DFT results

With MACE-MPA-0 (machine-learned potential), we obtain for CoMnAs (space group No. 129) a min. optical phonon freq. at Γ (imag. as negative) of 118.5 1/cm.
With DFT-LDA, we obtain for Al3As2Sb (space group No. 119) a min. optical phonon freq. at Γ (imag. as negative) of 69.14 1/cm.
With GGA-PBE, we obtain for ordered Cs0.5Rb0.5 (space group No. 123) (-2.4% (001) biaxial strain) a min. optical phonon freq. at Γ (imag. as negative) of 33.66 1/cm.
With GGA-PBEsol, we obtain for AlPN2 (space group No. 115) a min. optical phonon freq. at Γ (imag. as negative) of -414.7 1/cm.